compound; symmetry; system; theory; result
orthorhombic MgGeN2; Pna21; -; GGA-PBEsol; "lowest ω_opt(Γ) (< 0 if imaginary) 159.4 cm^-1; ε∞ (isotropic average) 5.056; long-wavelength index of refraction (isotropic average) 2.248"
defect chalcopyrite Al₂CdTe₄; I4̄, No. 82; -; GGA-PBEsol; "lowest ω_opt(Γ) (< 0 if imaginary) 50.99 cm^-1; direction-averaged lattice contribution to the thermal conductivity at room temperature 2.918 W/m·K; in-plane (⊥ c) lattice thermal conductivity at room temperature 2.792 W/m·K; κL,c(300 K) 3.170 W/m·K; directionally averaged lattice thermal conductivity at room temperature without isotope scattering 2.965 W/m·K"
PbAg₂SrS₄; I4̄2m, No. 121; [100] axis strained by +1.5%, remaining dimensions unchanged; r2SCAN meta-GGA; lowest ω_opt(Γ) (< 0 if imaginary) 60.30 cm^-1
Nb2PdSi2; Immm; +1.5% uniaxial strain along [100], other dimensions held; PET-OMat-S (machine-learned potential); lowest ω_opt(Γ) (< 0 if imaginary) 107.4 cm^-1